Simulation summary

Zr4CN3 (I4/mmm) by r²SCAN -> volume per atom 12.3 Å³ per atom
Cd2AsCl (I-42d) by r²SCAN -> electron effective mass m* 0.12 m_e
non-crystalline Si$_{0.6}$Al$_{0.27}$B$_{0.13}$O$_{1.8}$ by r²SCAN+rVV10 (remark: a learned potential made the glass) -> constant-volume specific heat (harmonic approximation, 100 K) 0.270 kJ/(kg K), constant-volume specific heat (harmonic approximation, 150 K) 0.426 kJ/(kg K), constant-volume specific heat (harmonic approximation, 200 K) 0.558 kJ/(kg K), constant-volume specific heat (harmonic approximation, 250 K) 0.670 kJ/(kg K), constant-volume specific heat (harmonic approximation, 300 K) 0.763 kJ/(kg K), constant-volume specific heat (harmonic approximation, 400 K) 0.906 kJ/(kg K)
SnNi$_3$Te$_4$ (No. 166) by r²SCAN+rVV10 -> maximum magnetic moment on an individual atom 0.29 μ_B, saturation magnetization 0.00 T, abs((N_↑ − N_↓)/(N_↑ + N_↓)) at E$_F$ 0.00 %, energy by which FM order is favored over the best competing order -5 meV per magnetic atom
tetragonal La$_2$O$_2$Te(102) with a trigonal MgI$_2$(01$\bar{1}$1) overlayer, lattice match 2 by r²SCAN+rVV10 -> work of separation per unit area 0.570 J/m², closest atomic contact across the interface 1.93 Å, interface dipole barrier -0.112 eV
InSc$_3$O (No. 63) by r²SCAN -> mean atoms-in-molecules (AIM) basin volume for Sc 14.5 Å3, mean atoms-in-molecules (AIM) basin volume for In 37.7 Å3, mean atoms-in-molecules (AIM) basin volume for O 12.5 Å3
CaMgAg2Ga2 (P-3m1) by r²SCAN -> volume per atom 20.5 Å³ per atom
HfCdNa$_2$O$_4$ (No. 10) by r²SCAN -> Hf–O nearest-neighbor distance 2.09 Å, Cd–O nearest-neighbor distance 2.28 Å, Na–O nearest-neighbor distance 2.36 Å